| crystal | symmetry | case | functional | remark | result | experimental value |
|---|---|---|---|---|---|---|
| Zn4CdTe4Se | Imm2 | missing cadmium atom (v_Cd), Δμ at the growth limit of lowest defect ΔH_f | r²SCAN+rVV10 with HSE06 band edges | further charges may be stable | formation energy at the VBM for charge state +2 2.24 eV; formation energy at the VBM for charge state -1 2.05 eV; formation energy at the VBM for charge state -2 2.71 eV | - |
| V | Im-3m | - | r²SCAN | - | a-axis length 2.986 Å; volumetric mass density 6.353 g/cc; ⟨d_NN⟩ 2.586 Å; average nearest-neighbor distance around V (CN = 8) 2.586 Å | a = 3.03 Å (bcc), density = 6.1 g/cm³ (293 K) |
| AlNbTiC | P6_3mc | - | r²SCAN | - | resistivity × MFP, worst axis 20.0 ×10⁻¹⁶ Ω m² | - |
| SnRhNiMn | F-43m | Mössbauer hyperfine parameters of 119Sn | r²SCAN | - | Sn isomer shift relative to CaSnO3 or SnO2 1.25 mm/s; ΔE_Q(Sn) 0.00 mm/s | - |
| Sn4Ir2Rh | R-3m | - | r²SCAN | - | stiffness coefficient c11 193 GPa; stiffness coefficient c12 128 GPa; stiffness coefficient c13 107 GPa; stiffness coefficient c33 227 GPa; stiffness coefficient c44 80.6 GPa; stiffness coefficient c14 5.8 GPa | - |
| BiCaSrSbO6 | P222 | - | r²SCAN | - | hole effective mass along a 0.87 m₀; hole eff. mass (b direction) 0.96 m₀; hole eff. mass (c direction) 4.9 m₀ | - |
| C8H24Cl4N2Pd | P4_2/mnm | - | r²SCAN+rVV10 shifted to the HSE06 gap | - | threshold energy for direct absorption of 1 per micrometer 4.58 eV; computed absorption threshold measured from the band-gap energy 1.13 eV; threshold energy for direct absorption of 10 per micrometer 4.69 eV; 589 nm absorption coefficient due to k-conserving transitions 0.00 per μm; ideal PCE at 0.5 μm absorber thickness (direct transitions only) 0.2 % | - |
| tetragonal strontium titanium oxide | - | migration of the nitrogen interstitial, q=+3 | CCSD(T) embedded in RPA+ | this method missed its lab check | ΔE_m for migration in the (0 0 1) plane 0.39 eV | - |
| CuPd4Mn3 | Fmmm | - | r²SCAN | - | average volume per atom 14 Å^3/atom | - |
| Al3Ag4MgCa2 | P-4m2 | - | GGA-PBEsol | - | average volume per atom 21 Å^3/atom | - |
| Nb2CaSrO6 | I-42m | bismuth replacing calcium (Bi_Ca), 1-in-4 replacement | PBEsol+DMFT | - | highest long-lived on-site d-electron moment in the paramagnetic (PM) phase 0.151 Bohr magnetons; highest instantaneous on-site magnetic moment of the d electrons 1.474 Bohr magnetons | - |
| Ba5Sb2OS | P4/mmm | - | GGA-PBEsol | - | computed electronic band gap 0.5 eV | - |